Calculated properties

Suzuki-type Li6MgBr8; r2SCAN meta-GGA; total moment μ_tot 0.00 μB per formula unit
orthorhombic YFeO3 (space group Pnma); PBE0 (remark: in its own antiferromagnetic order); net moment 0.00 μB/formula unit
AgBiPd2O6 (space group Cmmm, orthorhombic); r²SCAN+rVV10; total spin moment per formula unit 0.33 μB
NaPtBi (space group P4/nmm, tetragonal); r2SCAN meta-GGA; total spin moment per formula unit 0.00 μB
Sc5ZrCo4 (space group P4/mmm, tetragonal); r2SCAN meta-GGA; magnetic moment per formula unit 0.00 μB
NaMo8Sb (space group P4/nmm, tetragonal); r²SCAN+rVV10; M_tot per f.u. 0.00 μ_B
KWO3 (space group Pm-3m, cubic); r2SCAN meta-GGA; net magnetic moment 0.00 μB/formula unit
ZnNi2O4 (space group Imma, orthorhombic); r2SCAN meta-GGA (remark: other calculations of this phase find no net moment); net moment per formula unit 0.87 μB
Ag3AuO2 (space group C2/m, monoclinic); r²SCAN+rVV10; magnetic moment 0.00 μB per formula unit
LuPdTl (space group P-62m, hexagonal); DFT (PBE); net magnetic moment 0.00 μB per formula unit
NaLiCaMgP2 (space group P3m1, trigonal); r2SCAN meta-GGA; magnetic moment per formula unit 0.00 μB
K2Pb(CO3)2 (space group R-3m, rhombohedral); r2SCAN meta-GGA; magnetic moment 0.00 μB per formula unit
NaSrO(OH) (space group P4/nmm, tetragonal); r²SCAN+rVV10; magnetic moment per formula unit 0.00 μB
Na3MnH6 (space group R-3, rhombohedral); B3PW91 (remark: another spin order may be lower); total spin moment 2.0 μB per formula unit
Mg2Al4Te3S5 (space group P1, triclinic); r2SCAN meta-GGA; net moment 0.00 μB/formula unit
CuGa2SeS3 (space group P1); r2SCAN meta-GGA; net moment per formula unit 0.95 μB
CrSn3Se6 (space group R3); r²SCAN+rVV10; net moment 2.13 μB/formula unit
Co3NiAl4 (space group Im-3m, cubic); DFT-LDA; magnetic moment per formula unit 0.00 μB
Ti2Cu3Si (space group P6_3/mmc, hexagonal); r2SCAN meta-GGA; net magnetic moment 2.7 μB/formula unit
CaLaMnNbO6 (space group Pc); r²SCAN+U; M_tot per f.u. 0.00 μ_B
CoPtO4 (space group P2/m, monoclinic); r2SCAN meta-GGA; total magnetic moment per formula unit 0.99 μB
MnGa2F6 (space group Imma, orthorhombic); r²SCAN+U; net moment per formula unit 0.00 μB
Ca3AsTe (space group I4/mmm, tetragonal); r2SCAN meta-GGA; total magnetic moment per formula unit 0.00 μB
VGaB (space group Cmcm, orthorhombic); r2SCAN meta-GGA (remark: the magnetic order is undecided); net magnetic moment 0.00 μB/formula unit
GaTi2SiN5 (space group P-3m1, trigonal); r2SCAN meta-GGA; M_tot per f.u. 0.00 μ_B
ScHf3N4 (space group Pm-3m); DFT (PBEsol); total magnetic moment per formula unit 0.00 μB
GdNiIn (space group P-62m, hexagonal); r2SCAN meta-GGA; net moment 7.47 μB/formula unit
CaHfRh4Si4 (space group P4/mmm, tetragonal); r2SCAN meta-GGA; total moment μ_tot 0.00 μB per formula unit
Ca3Zr4As3 (space group P4/nbm); r2SCAN meta-GGA (remark: the magnetic order is undecided); net magnetic moment 0.43 μB/formula unit
RbK3Cu12Se8 (space group P-3m1); r2SCAN meta-GGA; magnetic moment 0.00 μB/formula unit
TaNiCo4 (space group F-43m, cubic); DFT-LDA (remark: another spin order may be lower); net magnetic moment 3.75 μB per formula unit
AuPS4 (space group P-1, triclinic); rev-vdW-DF2; magnetic moment per formula unit 0.00 μB